Calculated properties

BaZnOS(010) covered by cubic GeTe(100) / r2SCAN+rVV10 / work of separation 0.350 J/m² / shortest distance across 2.64 Å / interface dipole 0.122 eV
PdPt2B [Pnma] / DFT (r2SCAN) / width of hyperbolic range 0.00 eV / mean interband ε2 from 800 to 2500 nm 47